Simulation summary

With r²SCAN+rVV10, we obtain for W3Te2Se4 (space group C2/m) an E_f of -0.39 eV atom⁻¹.

With hybrid DFT (HSE06), we obtain for Co2Ge2Si (space group P-3m1) an E_f of 0.02 eV atom⁻¹.

Calculations on Sc5Y3N8 (space group P4mm) with SG4 yield an E_f of -1.84 eV atom⁻¹.

Calculations on FeAuZn6 (space group P4/mmm) with DFT (r2SCAN) yield an E_f of -0.06 eV atom⁻¹.

With LAK, we obtain for PtS (space group P42/mmc) an E_f of -0.64 eV atom⁻¹. As measured, PtS (P42/mmc) has a formation enthalpy of -81.6 kJ/mol, or -0.423 eV/atom (cooperite).

Calculations on C8H15ClFNO4 (space group P-1) with r²SCAN+rVV10 yield an E_f of -0.52 eV atom⁻¹.

With DFT (r2SCAN), we obtain for Eu2Co4GeP3 (space group P4mm) an E_f of -0.79 eV atom⁻¹.

Calculations on CdInGaTe4 (space group I-4) with PET-OMat-S (machine-learned potential) yield an E_f of -0.39 eV atom⁻¹.

Calculations on alpha-quartz silicon dioxide with DFT (r2SCAN) yield an E_f of -3.02 eV atom⁻¹. Experimentally, it has a formation enthalpy of -910.86 kJ/mol, or -3.1468 eV/atom (trigonal, 298 K).

Calculations on Sr3Al2S6 (space group I4/mmm) with vdW-DF-cx yield an E_f of -1.86 eV atom⁻¹.

Calculations on Ag2HgSiSe3S (space group Pmn2_1) with r²SCAN+rVV10 yield an E_f of -0.33 eV atom⁻¹.

Calculations on ScYO4 (space group Cm) with BLYP yield an E_f of -3.07 eV atom⁻¹.

With DFT-PBEsol, we obtain for Ti2Sn3C5 (space group P3m1) an E_f of 0.38 eV atom⁻¹.

Calculations on CePdCl6 (space group P-1) with r²SCAN+rVV10 yield an E_f of -1.62 eV atom⁻¹.

Calculations on La4Zn3O9 (space group Pnma) with DFT (r2SCAN) yield an E_f of -2.86 eV atom⁻¹.

With hybrid DFT (HSE06), we obtain for Pt2IrSi3 (space group P4/mmm) an E_f of -0.29 eV atom⁻¹.